First-principles data

Q: What does r2SCAN+D4 give for Li2C2O2N8·4H2O [P-1]?
A: The unit cell volume (26 atoms) is 231.1 Å³.

Q: What does r2SCAN+rVV10 give for BeTe (beryllium telluride) [Pnnm]?
A: The volume of the unit cell (8 atoms) is 187.5 Å³.

Q: What does HISS give for Sc2CdIn [Fm-3m]?
A: The unit cell volume is 352.9 Å³ and the number of formula units Z is 4.

Q: What does r2SCAN meta-GGA give for LaAsS [Pnma]?
A: The unit cell volume (24 atoms) is 583.2 Å³.

Task: estimate the DFT-LDA result for HgCd3ZnTe5 [R3m].
Answer: unit cell volume (hexagonal axes) 966.6 Å³, number of formula units Z 3 and volume per atom 32.22 Å³

Q: What does r2SCAN+D3(BJ)-ATM give for TaNbS5 [P1]?
A: The cell volume V is 479.5 Å³ and the number of formula units Z is 3.

Q: What does r2SCAN meta-GGA give for Mg3Zr [P4/mmm]?
A: The volume of the unit cell (Z = 1) is 88.92 Å³.

Q: What does EAM (force field) give for FePtNi2 [P2/m]?
A: The unit cell volume (Z = 1) is 46.42 Å³.

Task: estimate the r2SCAN meta-GGA result for RbBiClF3 [C2/m].
Answer: unit-cell volume (24 atoms) 564.7 Å³

Q: What does MACE-MPA-0 (machine-learned potential) give for TaRuNiCu [Pmmm]?
A: The volume of the conventional unit cell (4 atoms) is 53.97 Å³.

Task: estimate the GGA-PBEsol result for LiHfIrSn [F-43m].
Answer: cell volume 261.9 Å³ and number of atoms in the cell 16

Q: What does rVV10 give for W3MoSe8 [Imm2]?
A: The volume of the unit cell is 512.9 Å³, the number of formula units Z is 2 and the volume per atom is 21.37 Å³.

Task: estimate the GGA-PBEsol result for Ca2In [I4/mmm].
Answer: unit cell volume 191.3 Å³, number of formula units Z 2 and volume per atom 31.88 Å³

Q: What does DFT-LDA give for ZnGeSe [P3m1]?
A: The unit cell volume is 55.83 Å³ and the number of atoms in the cell is 3.

Task: estimate the SevenNet-0 (machine-learned potential) result for Cs3CoBr5 [I4/mcm].
Answer: cell volume V (36 atoms) 1495 Å³ and volume per atom 41.52 Å³

Q: What does PET-OMat-S+D3(BJ) (machine-learned potential) give for K3VO4 (tripotassium vanadate) [I-42m]?
A: The volume of the conventional unit cell (16 atoms) is 324.6 Å³.

Q: What does r2SCAN meta-GGA give for InLaPd2 [R-3m]?
A: The conventional cell volume (hexagonal axes, 12 atoms) is 268.3 Å³.

Task: estimate the GFN1-xTB (tight binding) result for Ga3Al4P6As [R3m].
Answer: unit cell volume (hexagonal axes) 925.0 Å³, number of atoms in the cell 42 and volume per atom 22.02 Å³

Q: What does HSE06 hybrid DFT give for anti-ReO3 cuprous nitride?
A: The volume of the unit cell (4 atoms) is 55.65 Å³.

Q: What does MACE-MPA-0 (machine-learned potential) give for Ti2HF [P-4m2] (remark: doubtful: it relaxed to a cell whose proportions differ from the given one's by over 8%)?
A: The cell volume (Z = 1) is 45.82 Å³ and the volume per atom is 11.46 Å³.

Q: What does PET-OMat-S (machine-learned potential) give for InGaAl5As7 [Cm]?
A: The cell volume V is 681.6 Å³ and the number of atoms in the cell is 28.

Q: What does PET-OMat-S (machine-learned potential) give for Hg5S2Se2Te [C222]?
A: The conventional cell volume is 1216 Å³ and the number of formula units Z is 4.

Q: What does r2SCAN+SOC give for B2 LuZn?
A: The cell volume V is 41.62 Å³ and the number of formula units Z is 1.

Q: What does r2SCAN+rVV10 give for CoSbS (cobalt antimony sulfide) [P213]?
A: The volume of the unit cell is 196.1 Å³ and the number of atoms in the cell is 12.

Task: estimate the GGA-PBEsol result for CsNaZnS2 [C2/c].
Answer: cell volume V (Z = 4) 515.0 Å³

Task: estimate the r2SCAN meta-GGA result for YRhSb2 [P4/nmm].
Answer: unit cell volume 184.2 Å³ and number of formula units Z 2

Task: estimate the r2SCAN meta-GGA result for Na2TeO4 [Imma].
Answer: unit cell volume 387.5 Å³ and number of formula units Z 4

Task: estimate the GGA-PBEsol result for La6AlInN2 [Fm-3m].
Answer: cell volume 1028 Å³ and number of atoms in the cell 40

Q: What does r2SCAN+rVV10 give for In4AsP3 [P-43m]?
A: The conventional cell volume is 209.0 Å³ and the number of formula units Z is 1.

Q: What does DFT-LDA give for Al3BiAsSb [P3m1]?
A: The unit cell volume (Z = 1) is 162.3 Å³.

Task: estimate the r2SCAN+rVV10 result for CsTaSe3 [Pnma].
Answer: cell volume (Z = 4) 592.6 Å³

Q: What does r2SCAN meta-GGA give for Sr3BiO5 [P1]?
A: The unit cell volume is 324.0 Å³ and the number of atoms in the cell is 18.